- Ti5Ge3 (space group P63/mcm): r²SCAN+D4 spin moment of Ti 0.00 μB